elpasolite Cs2KCrF6
functional: r2SCAN, Reuss's bound at 300 K
r2SCAN Reuss-averaged bulk modulus at room temperature: 35.7 GPa